AuSi2P3 in Cc, monoclinic (temperature: 300) was studied in r2SCAN+rVV10, where its largest principal value of the r2SCAN BTE lattice thermal conductivity tensor at 300 K equals 7.78 W/mK, its isotopically pure average lattice thermal conductivity at 300 K (r2SCAN, BTE) equals 7.04 W/mK, its four-phonon scattering rate of heat-carrying phonons normalized to their total rate at 300 K (Boltzmann equation, r2SCAN functional) equals 10.9 %, its r2SCAN BTE mean free path Λ50 at 50% thermal conductivity accumulation at 300 K equals 232.3 nm, its BTE-calculated LTC along the a axis at 300 K using r2SCAN equals 7.43 W/mK and its κ_lat,b (300 K, BTE, r2SCAN) equals 6.13 W/mK.
Within r²SCAN, AlInAg2Se4 in I-4, tetragonal is found to have a largest principal value of the r2SCAN BTE lattice thermal conductivity tensor at 300 K of 0.68 W/mK.
Within r2SCAN+rVV10, BaTl2Te2 in R-3m, rhombohedral (temperature: 300) is found to have a largest principal value of the r2SCAN BTE lattice thermal conductivity tensor at 300 K of 1.18 W/mK, an isotopically pure average lattice thermal conductivity at 300 K (r2SCAN, BTE) of 1.13 W/mK, a four-phonon scattering rate of heat-carrying phonons normalized to their total rate at 300 K (Boltzmann equation, r2SCAN functional) of 13.0 %, a r2SCAN BTE mean free path Λ50 at 50% thermal conductivity accumulation at 300 K of 8.9 nm, a BTE-calculated LTC along the a axis at 300 K using r2SCAN of 1.18 W/mK and a κ_lat,b (300 K, BTE, r2SCAN) of 1.18 W/mK.
CTAS (calcium tantalum aluminum silicate) was studied in r²SCAN, where its largest principal value of the r2SCAN BTE lattice thermal conductivity tensor at 300 K equals 1.93 W/mK.
Within r2SCAN+rVV10, GaCd2CuTe4 in I-4, tetragonal (temperature: 300) is found to have a largest principal value of the r2SCAN BTE lattice thermal conductivity tensor at 300 K of 4.79 W/mK, an isotopically pure average lattice thermal conductivity at 300 K (r2SCAN, BTE) of 4.69 W/mK, a four-phonon scattering rate of heat-carrying phonons normalized to their total rate at 300 K (Boltzmann equation, r2SCAN functional) of 21.0 %, a r2SCAN BTE mean free path Λ50 at 50% thermal conductivity accumulation at 300 K of 155.8 nm, a BTE-calculated LTC along the a axis at 300 K using r2SCAN of 4.79 W/mK and a κ_lat,b (300 K, BTE, r2SCAN) of 4.79 W/mK.